crystal  symmetry  theory  remark  calculated VBM–CBM gap [eV]  experimental value
potassium metasilicate (K$_2$SiO$_3$)  #14  PBE  it relaxed far from the starting structure  3.7  -
Y3AsS2  P-3m1  HSE06  -  0.0  -
Gd3BiSn4O14  R-3m  HSE06  -  4.5  -
ZrSn  #62  r2SCAN  -  0.0  -
CaSn$_2$S$_4$  #40  HSE06  -  1.9  -
phosphorus (P)  #53  HSE06  -  0.3  P (bulk phosphorene (black phosphorus)): band gap 0.3 eV (298 K, bulk)
Y7Cu3Te12  P1  HSE06  -  1.0  -
SmTiO2N  Pmn21  r2SCAN  4f levels left out  2.0  -